According to HSE06 hybrid DFT, Ta4VTi5 [No. 123] (using the Ta4VMn5 cell parameters) has a density of states within about 0.2 eV of the Fermi energy of 1.186 states/eV per atom. According to r²SCAN+SOC, ZrNb4 [No. 12] has a density of states within about 0.2 eV of the Fermi energy of 1.508 states/eV per atom. At the SOGGA level, La2Pd3ZnSb4 [No. 115] shows a density of states within about 0.2 eV of the Fermi energy of 0.356 states/eV per atom. According to r2SCAN meta-GGA, the Ba2Ag (010) surface [No. 62] (4.8 Å thick film) has a density of states within about 0.2 eV of the Fermi energy of 0.884 states/eV per atom. According to HSEsol+SOC, Nb3In [No. 65] has a density of states within about 0.2 eV of the Fermi energy of 0.757 states/eV per atom and an average band velocity magnitude at EF of 4.972 10⁵ m/s. At the DFT-LDA level, CuInSi2O6 [R32] shows a density of states within about 0.2 eV of the Fermi energy of 0.458 states/eV per atom. At the HSE06 hybrid DFT level, Ti2Ag [No. 139] shows a density of states within about 0.2 eV of the Fermi energy of 0.374 states/eV per atom and an average band velocity magnitude at EF of 5.284 10⁵ m/s. According to r²SCAN+rVV10, the (10-10) surface of IrRh2CoAl4 [R-3m] (3.6 Å film) has a density of states within about 0.2 eV of the Fermi energy of 0.415 states/eV per atom, a DOS spin polarization near EF of -19.97 % and a max. atomic spin moment ms of 1.867 μB. According to DFT (PBEsol), V3Cu2 [I4/mmm] (at 9 GPa) has a density of states within about 0.2 eV of the Fermi energy of 0.701 states/eV per atom. At the r2SCAN meta-GGA level, Ti2Se [No. 194] (-3.6% biaxial strain parallel to (0001)) shows a density of states within about 0.2 eV of the Fermi energy of 0.508 states/eV per atom, a strain energy Es of 31.25 meV/atom and an average in-plane stress (tensile positive) of -8.520 GPa. At the vdW-DF-C09 level, the Ti6MoCo5 (010) surface [No. 65] (12.5 Å thick film) shows a density of states within about 0.2 eV of the Fermi energy of 0.769 states/eV per atom. At the r2SCAN meta-GGA level, fluorite-type cobalt disilicide [No. 225] (+3% biaxial strain parallel to (110)) shows a density of states within about 0.2 eV of the Fermi energy of 0.344 states/eV per atom, an average band velocity magnitude at EF of 7.307 10⁵ m/s, an intraband plasma frequency ωp (isotropic average) of 6.309 eV, a directionally averaged resistivity–mean free path product of 9.623 10⁻¹⁶ Ω m², a strain energy Es of 20.52 meV/atom and an average in-plane stress (tensile positive) of 7.802 GPa. In experiments on unstrained CoSi2 (Fm-3m), the plasma energy is 5.8 eV (optical).